First-principles data

compound; symmetry; functional; energy above the hull (EAH) [meV per atom]; cohesive energy (E_coh) [eV atom⁻¹]; density ρ [g/cm3]
orthorhombic C5H5NO5S; P212121; r2SCAN+rVV10; 353; 4.71; 1.91